Computed values

[r2SCAN] intermetallic TiPdPtGa (F4̄3m): N_3d(E_F) of Ti in states/(eV·Ti atom) = 1.45, N_4d(E_F) of Pd in states/(eV·Pd atom) = 0.47, N_5d(E_F) of Pt in states/(eV·Pt atom) = 0.37, N_4s(E_F) of Ga in states/(eV·Ga atom) = 0.041, N_4p(E_F) of Ga in states/(eV·Ga atom) = 0.39
[r2SCAN] CLa₂Si (P1): N_5d(E_F) of La in states/(eV·La atom) = 0.58, N_4f(E_F) of La in states/(eV·La atom) = 0.080, N_3p(E_F) of Si in states/(eV·Si atom) = 0.27, N_2p(E_F) of C in states/(eV·C atom) = 0.33
[r2SCAN] intermetallic Y₂NbPt₉ (P4/mmm): N_4d(E_F) of Y in states/(eV·Y atom) = 0.059, N_4d(E_F) of Nb in states/(eV·Nb atom) = 0.20, N_5d(E_F) of Pt in states/(eV·Pt atom) = 0.33
[r2SCAN] La₂RhPdP₂ (lanthanum rhodium palladium phosphide) (P6̄m2): N_5d(E_F) of La in states/(eV·La atom) = 0.21, N_4f(E_F) of La in states/(eV·La atom) = 0.046, N_4d(E_F) of Rh in states/(eV·Rh atom) = 0.32, N_4d(E_F) of Pd in states/(eV·Pd atom) = 0.17, N_3p(E_F) of P in states/(eV·P atom) = 0.23
[r2SCAN] intermetallic Ta₅Nb₄Mo (P4/mmm): N_5d(E_F) of Ta in states/(eV·Ta atom) = 1.01, N_4d(E_F) of Nb in states/(eV·Nb atom) = 1.18, N_4d(E_F) of Mo in states/(eV·Mo atom) = 0.93
[r2SCAN+rVV10] Cu₂SbSe₃ (C2/m): N_3d(E_F) of Cu in states/(eV·Cu atom) = 0.48, N_5s(E_F) of Sb in states/(eV·Sb atom) = 0.16, N_5p(E_F) of Sb in states/(eV·Sb atom) = 0.084, N_4p(E_F) of Se in states/(eV·Se atom) = 0.65
[r2SCAN] intermetallic ZrCo₆Zn₆ (Immm): N_4d(E_F) of Zr in states/(eV·Zr atom) = 0.99, N_3d(E_F) of Co in states/(eV·Co atom) = 0.39, N_3d(E_F) of Zn in states/(eV·Zn atom) = 0.009
[r2SCAN] Co₂GaInMn₂Ni₂ (P4̄m2): N_3d(E_F) of Mn in states/(eV·Mn atom) = 0.29, N_3d(E_F) of Co in states/(eV·Co atom) = 0.28, N_3d(E_F) of Ni in states/(eV·Ni atom) = 0.19, N_5s(E_F) of In in states/(eV·In atom) = 0.032, N_5p(E_F) of In in states/(eV·In atom) = 0.22, N_4s(E_F) of Ga in states/(eV·Ga atom) = 0.041
[r2SCAN] orthorhombic Cu₂GeSe₃: N_3d(E_F) of Cu in states/(eV·Cu atom) = 0.11, N_4s(E_F) of Ge in states/(eV·Ge atom) = 0.044, N_4p(E_F) of Ge in states/(eV·Ge atom) = 0.060, N_4p(E_F) of Se in states/(eV·Se atom) = 0.11
[r2SCAN] Sr₃IrIn₃Ge₂ (strontium iridium indium germanide) (P6̄2m): N_4d(E_F) of Sr in states/(eV·Sr atom) = 0.58, N_5d(E_F) of Ir in states/(eV·Ir atom) = 0.75, N_5s(E_F) of In in states/(eV·In atom) = 0.080, N_5p(E_F) of In in states/(eV·In atom) = 0.67, N_4s(E_F) of Ge in states/(eV·Ge atom) = 0.019, N_4p(E_F) of Ge in states/(eV·Ge atom) = 0.57
[r2SCAN] MgZrIr2 (P4/mmm): N_4d(E_F) of Zr in states/(eV·Zr atom) = 0.14, N_5d(E_F) of Ir in states/(eV·Ir atom) = 0.40
[r2SCAN] intermetallic ZrRh₄Al₃ (R3̄m): N_4d(E_F) of Zr in states/(eV·Zr atom) = 0.48, N_4d(E_F) of Rh in states/(eV·Rh atom) = 0.51, N_3p(E_F) of Al in states/(eV·Al atom) = 0.22
[r2SCAN+rVV10] AgPd3Te6 (R3): N_4d(E_F) of Ag in states/(eV·Ag atom) = 0.11, N_4d(E_F) of Pd in states/(eV·Pd atom) = 0.28, N_5s(E_F) of Te in states/(eV·Te atom) = 0.027, N_5p(E_F) of Te in states/(eV·Te atom) = 0.59
[r2SCAN+rVV10] intermetallic InBi (P6₃/m): N_5s(E_F) of In in states/(eV·In atom) = 0.13, N_5p(E_F) of In in states/(eV·In atom) = 0.34, N_6s(E_F) of Bi in states/(eV·Bi atom) = 0.045, N_6p(E_F) of Bi in states/(eV·Bi atom) = 0.51
[r2SCAN] Cu₃S₄Si (Pmn2₁): N_3d(E_F) of Cu in states/(eV·Cu atom) = 0.79, N_3p(E_F) of Si in states/(eV·Si atom) = 0.062, N_3p(E_F) of S in states/(eV·S atom) = 0.60
[r2SCAN] intermetallic La₂Cu₄Ga₃Al (P4̄m2): N_5d(E_F) of La in states/(eV·La atom) = 1.03, N_4f(E_F) of La in states/(eV·La atom) = 0.082, N_3d(E_F) of Cu in states/(eV·Cu atom) = 0.15, N_4s(E_F) of Ga in states/(eV·Ga atom) = 0.035, N_4p(E_F) of Ga in states/(eV·Ga atom) = 0.63, N_3p(E_F) of Al in states/(eV·Al atom) = 0.48